Crystal  Symmetry  Method  Remark  Result
EuRu2CP  Cmcm  DFT (r2SCAN)  -  cell volume V 300.4 Å³; number of formula units Z 4
Ti2MoRu  Fm-3m  AM05  -  cell volume V (Z = 4) 235.0 Å³
Nb4InSnC2  P-6m2  PET-OMAD-S (machine-learned potential)  -  cell volume V (8 atoms) 124.3 Å³
D88 Zr5Si3  -  vdW-DF2  -  cell volume V (16 atoms) 325.0 Å³; volume per atom 20.31 Å³
BiTe  R-3m  PET-MAD-S 1.6 (machine-learned potential)  doubtful: it relaxed to a cell whose proportions differ from the given one's by over 8%  cell volume V (hexagonal axes, 6 atoms) 201.5 Å³
LiSn2Te3  Immm  r²SCAN+rVV10  -  cell volume V 345.5 Å³; number of formula units Z 2
Pb2HgS2I2  C2/m  r²SCAN+rVV10  -  cell volume V (Z = 2) 447.3 Å³
ordered Si0.5Sn0.5  R-3m  PET-OMat-S (machine-learned potential)  -  cell volume V (hexagonal axes) 331.2 Å³; number of atoms in the cell 12; volume per atom 27.60 Å³
SnGeS4  I41/a  MACE-MPA-0+D3(BJ) (machine-learned potential)  -  cell volume V 566.5 Å³; number of atoms in the cell 24
rutile CrO2  P42/mnm  r²SCAN+U  -  cell volume V 56.88 Å³; number of formula units Z 2; volume per atom 9.480 Å³
IrNi3Se8  P-3m1  r²SCAN+rVV10  -  cell volume V (12 atoms) 223.3 Å³; volume per atom 18.61 Å³
SrRu2Ge2  I4/mmm  DFT (PBEsol)  -  cell volume V 187.5 Å³; number of atoms in the cell 10
α-LiAlH4  -  hybrid DFT (HSE06)  -  cell volume V (Z = 4) 270.7 Å³
Sr2TiSnO6  Fm-3m  MACE-MPA-0 (machine-learned potential)  -  cell volume V (40 atoms) 519.9 Å³; volume per atom 13.00 Å³
BaIn3Bi2  C2/m  PET-OMat-S (machine-learned potential)  -  cell volume V (24 atoms) 819.6 Å³
Ga5Al3Sb2As6  Amm2  hybrid DFT (HSE06)  -  cell volume V 780.0 Å³; number of formula units Z 2
Pd4Ge  P4/nbm  DFT (r2SCAN)  -  cell volume V (Z = 2) 157.0 Å³
Al2SnSiO7  Cm  MACE-MPA-0 (machine-learned potential)  -  cell volume V 253.9 Å³; number of formula units Z 2; volume per atom 11.54 Å³
ordered GaTe0.5Se0.5  P-3m1  PET-MAD-S 1.6+D3(BJ) (machine-learned potential)  -  cell volume V (8 atoms) 218.4 Å³; volume per atom 27.29 Å³
NbRu3  P6_3/mmc  DFT (r2SCAN)  -  cell volume V 116.2 Å³; number of formula units Z 2
La3Au2Al4  C2/m  DFT (r2SCAN)  -  cell volume V (18 atoms) 439.9 Å³
CoRhPt4  Cmmm  TM  -  cell volume V (Z = 2) 171.0 Å³
TaVGe  Imma  r²SCAN+SOC  -  cell volume V (Z = 4) 179.8 Å³
FeVO4  F222  DFT (PBEsol)  -  cell volume V 255.1 Å³; number of formula units Z 4